Within r2SCAN, hexagonal LuPdZn in P-62m, #189 is found to have a reflectance at 450 nm of 49 %, a reflectance at 550 nm of 57 %, a reflectance at 633 nm of 66 % and a reflectance at 650 nm of 66 %.
Within r2SCAN+U, rhombohedral CrMoF6 in R-3, #148 (at a temperature of 300 K) is found to have a frequency at 50% cumulative lattice thermal conductivity of 66 cm^-1 and a frequency at 90% cumulative lattice thermal conductivity of 180 cm^-1.
tetragonal Al3N2As in I-4m2, #119 ((001)-plane biaxial strain: +1.5%) was studied in r2SCAN, where its V/N equals 14 Å³ per atom.
orthorhombic BaZnS2 in Pnma, #62 was studied in r2SCAN+rVV10 shifted to the HSE06 gap, where its n∞ equals 2.20, its ε∞ equals 4.86, its real refractive index (589 nm) equals 2.29, its long-wavelength birefringence equals 0.040, its birefringence at a wavelength of 589 nm equals 0.049 and its Abbe number equals 19.
Within r2SCAN+rVV10 with HSE06 band edges, C incorporated on the P sublattice (C_P) in monoclinic Ba2CaAl2P4 in C2/m, #12 (Wyckoff position 4i (0.21, 0, 0.17), at the chemical potential limit that most favours the defect) is found to have an E_form (EF at midgap) of 1.92 eV.
A-type Ce2O3 was studied in MS2, where its formation energy from the elements equals -3.4 eV/atom. Experiment gives it a formation enthalpy of -3.778 eV/atom (298 K).
monoclinic Hg5In2S8 in C2, #5 was studied in HSE06, where its calculated minimum direct band gap equals 1.18 eV and its calculated Eg (with SOC) equals 1.18 eV.
Within r2SCAN, orthorhombic BaSrMgSbP in Cmc2_1, #36 is found to have a powder d_eff of 12.9 pm/V, a maximum SHG coefficient d for parallel pump and harmonic polarizations of 30.7 pm/V and a Miller coefficient of 0.038 pm/V.
Within r2SCAN, hexagonal SrPd3In3 in P6_3/m, #176 is found to have a real dielectric function ε1(633 nm) of -12 and an absorptive part ε2 of the complex permittivity for 633 nm light of 16.
Cs2NpO2Br4 in C2/m was studied in r2SCAN+U, where its V/N equals 34 Å³ per atom.
trigonal Au2CrO2 in P-3m1, #164 ((0001) biaxial strain, ε∥ = +1%, ε⊥ = 0) was studied in r2SCAN, where its wavenumber of the lowest-lying optical phonon at the Brillouin zone centre (negative if imaginary) equals 16.78 cm^-1.
a (105)-oriented tetragonal Nd4Ni3O8 surface in I4/mmm, #139 (O termination above NiO and Nd, from the bulk band edges) was studied in r2SCAN+U (remark: 4f levels left out), where its surface IP equals 4.6 eV.
Within r2SCAN, monoclinic AgTeO3 in P2_1/c, #14 is found to have an electron DOS mass mde of 4.1 m_e, a 300 K effective density of conduction-band states NC of 2.1e+20 per cm³, a CB1–CB2 separation of 0.00 eV, an effective hole mass of 5.5 m_e, a hole density-of-states effective mass of 9.3 m_e and an effective density of states in the valence band at 300 K of 7.1e+20 per cm³.
Within r2SCAN, Zn incorporated on the Sn sublattice (Zn_Sn) in orthorhombic Ba2Ga3Sn in Pmm2, #25 (1 in every 4 substituted) is found to have a lattice constant a of 4.498 Å, a lattice parameter b of 5.144 Å, a unit-cell edge length c of 7.799 Å, an average distance from the dopant site to its 3 nearest neighbors of 2.532 Å and a relative change in volume per atom of -1.023 %.
Within MACE-MPA-0 (machine-learned potential), rhombohedral Pb3SnS2Se2 in R-3m, #166 is found to have a bulk modulus B0 of 47 GPa.
Within r2SCAN, monoclinic Mn4Pd8MgZnBi2 in C2/m, #12 is found to have a formation energy from the elements of -0.4 eV/atom.
orthorhombic Er2UO6 in Immm, #71 was studied in r2SCAN shifted to the HSE06 gap, where its n∞ equals 2.28, its ε∞ equals 5.18, its real refractive index (589 nm) equals 2.37, its long-wavelength birefringence equals 0.057, its birefringence at a wavelength of 589 nm equals 0.062 and its Abbe number equals 17.
A Se monovacancy (V_Se) in tetragonal AgGaSiSe4 in I-4, #82 was studied in r2SCAN+rVV10 with HSE06 band edges, where its PL FWHM (300 K, hole capture, initial charge -1) equals 0.28 eV.
Within r2SCAN+rVV10, monoclinic C2H8N10O4 in P2_1/c, #14 is found to have a C 2p orbital occupancy per atom of 2.1, a carbon 2p band centre (filled states only, valence band top at zero) of -5.36 eV, a H 1s orbital occupancy per atom of 0.4, a hydrogen 1s band centre (filled states only, valence band top at zero) of -7.79 eV, an O 2p orbital occupancy per atom of 4.6 and an oxygen 2p band centre (filled states only, valence band top at zero) of -3.75 eV.
the Si(100)/CaO(100) heterojunction was studied in r2SCAN+rVV10 with HSE06 band edges, where its valence band lineup (Si measured from CaO) equals 2.55 eV and its conduction band lineup (Si measured from CaO) equals -1.64 eV.
Within r2SCAN, orthorhombic Ca3RuN3 in Cmcm, #63 is found to have a distance to the convex hull of 0.0 meV per atom, an E_coh of 4.72 eV/atom and a ρ of 4.00 g/cm3.
KTi4N5 in R-3m was studied in r2SCAN, where its bulk modulus B0 equals 199 GPa.
Within LC-ωPBE, Y2C3N6 in C2/m (-2.4% biaxial strain in the (001) plane) is found to have a V/N of 12 Å³ per atom.
Within r2SCAN+SOC, electrons in Cd2ZnTe3 in Cc is found to have a maximum power factor per unit relaxation time (PF/τ) at 300 K of 1.2 ×10¹⁰ W/(m K² s), a maximum power factor per unit relaxation time (PF/τ) at 600 K of 3.3 ×10¹⁰ W/(m K² s) and a maximum power factor per unit relaxation time (PF/τ) at 900 K of 6.0 ×10¹⁰ W/(m K² s).